La2SbSe (space group Fd-3m), +2.4% biaxial strain in the (001) plane | PET-MAD-S 1.6 (machine-learned potential) | mean atomic volume: 33.0 A^3/atom
ScZrTi (space group P-6m2) | DFT-r2SCAN | net magnetization: 0.088 T | degree of spin polarisation at the Fermi energy: -39 %
brownmillerite Sr2In2O5, neutral strontium vacancy defect, Sr-rich | DFT-r2SCAN | formation energy before geometry optimization: 9.41 eV
MgGaNOF6 (space group Ima2, no. 46) | DFT-r2SCAN | B0: 49 GPa
Pd7ZnBi2As2 (space group C2/m, no. 12) | DFT-r2SCAN | bare intraband plasma frequency ħω_p: 4.28 eV | minimum unscreened ħω_p over polarizations: 2.58 eV | plasmonic FOM (−Re ε/Im ε) at 633 nm: 0.66 | solar absorptance of an opaque sample: 32 % | daylight transmission at 10 nm thickness: 23 % | spectral extent of optical hyperbolicity: 0.00 eV
Ce3ZnAlS7 (space group P63) | DFT-r2SCAN | formation energy relative to the convex hull: 17 meV atom⁻¹ | cohesive energy: 5.08 eV per atom | volumetric mass density: 4.48 g/cm³
ordered Hf0.5Zr0.5O2 (space group Pc, no. 7), lanthanum-vacancy pair (La_{Hf}–Vac_{O}), an ordered alloy | DFT-r2SCAN | (+2/+1) defect level above the top of the valence band: -0.20 eV | (+1/0) defect level above the top of the valence band: 3.13 eV | (0/-1) defect level above the top of the valence band: 3.77 eV | (-1/-2) defect level above the top of the valence band: 4.32 eV | (-2/-3) defect level above the top of the valence band: 4.40 eV
Ba(BrO3)2 (space group C2/c), electrons | r2SCAN+SOC | Seebeck coefficient (1e+18 cm⁻³ doping, 600 K): -719 uV/K | Seebeck coefficient (1e+19 cm⁻³ doping, 600 K): -521 uV/K | Seebeck coefficient (1e+20 cm⁻³ doping, 600 K): -323 uV/K | Seebeck coefficient (1e+21 cm⁻³ doping, 600 K): -127 uV/K
barium pyrophosphate (Ba2P2O7) (space group Amm2, no. 38) | DFT-r2SCAN | formation energy relative to the convex hull: 38 meV atom⁻¹ | cohesive energy: 5.77 eV per atom | volumetric mass density: 4.12 g/cm³; vs experiment: Ba2P2O7 (phase not stated): density = 3.9 g/cm³ (listed as specific gravity)
high tridymite (silica) | DFT-r2SCAN | electron effective mass m*: 0.61 m₀; vs experiment: SiO2 (amorphous): electron mass = 0.5 m_e (film, tunnelling effective mass, thermally grown thin oxide, Fowler-Nordheim tunnelling)
KPt3In5Ga (space group P-3m1, no. 164) | r2SCAN+rVV10 | total magnetic moment per atom: 0.00 μB/atom
ZnSnAsP (space group I2_12_12_1, no. 24), tin antisite on the zinc site | r2SCAN with HSE06 band edges (remark: further charges may be stable) | (+2/+1) defect level above the top of the valence band: 1.09 eV | (+2/+1) defect level below the bottom of the conduction band: 0.04 eV
PrAgPb(0001) slab (space group P6_3mc, no. 186), Ag-terminated, with Pb beneath and, on the other side, Pr-terminated, with Pb beneath | DFT-r2SCAN | mean surface energy γ: 1.17 J/m² | tensile surface stress averaged over both faces and all in-plane directions: 0.2 N/m
beta-PbO2 (space group P42/mnm), +0.75% uniaxial strain along [100] | MACE-MPA-0 (machine-learned potential) | minimum optical phonon frequency ω_min at the Γ point (imaginary modes negative): 69.41 cm^-1
Na5Pu3O12 (space group P-62m, no. 189) | r2SCAN+U | Pu spin moment magnitude (with SOC): 1.51 μB | total spin magnetization with SOC: 4.68 μB per formula unit
Ca2Pd2Si(111) slab (space group Fdd2, no. 43), terminated by a half-occupied layer of CaPd, with Ca beneath | DFT-r2SCAN | mean surface energy γ: 1.03 J/m² | tensile surface stress averaged over both faces and all in-plane directions: 1.2 N/m
Sr6Ti3MoO14 (space group Pmm2) | r2SCAN+U | Bader volume averaged over Sr sites: 16.2 Å^3 | Bader volume averaged over Ti sites: 6.6 Å^3 | Bader volume averaged over Mo sites: 9.9 Å^3 | Bader volume averaged over O sites: 13.4 Å^3
LaGa2 (space group I41/amd) | DFT-r2SCAN | minimum optical phonon frequency ω_min at the Γ point (imaginary modes negative): 57.31 cm^-1 | ρab (phonon-limited, 300 K): 67.12 uOhm cm | phonon contribution to the c-axis resistivity at 300 K: 65.26 uOhm cm | λep: 0.825 | electron mean free path (EMFP) at 300 K: 2.762 nm
LaNiIn4 (space group Cmcm), (100) surface, ending in LaNiIn4 over LaNiIn4 | DFT-r2SCAN | surface energy σ: 0.89 J/m²
KSc3Ta2W2O16 (space group P2/c) | DFT-r2SCAN | mean atomic volume: 12.4 A^3/atom
In2S3 (space group R-3c) | DFT (LDA) | computed band gap: 0.20 eV; vs experiment: In2S3 (β, I41/amd): band gap = 2.1 eV (indirect)
Hf2TiN (space group Immm, no. 71) | DFT-r2SCAN | volume-normalized absorption cross section of a small nanosphere in water (400–700 nm): 16 μm²/μm³ | volume-normalized absorption cross section of a small nanosphere in water (700–1350 nm): 5.3 μm²/μm³
YAl2Ge2 (space group P-3m1), (0001) surface, ending in Al over Ge | DFT-r2SCAN | isotropic surface stress f (tensile positive): 2.1 N/m
Ti2Rh3Pt3 (space group Pmmm) | DFT-r2SCAN | Ti 3d orbital occupancy per atom: 2.8 | occupied Ti 3d band center relative to the Fermi level: -2.76 eV | Rh 4d orbital occupancy per atom: 8.2 | occupied Rh 4d band center relative to the Fermi level: -2.90 eV | Pt 5d orbital occupancy per atom: 8.8 | occupied Pt 5d band center relative to the Fermi level: -4.05 eV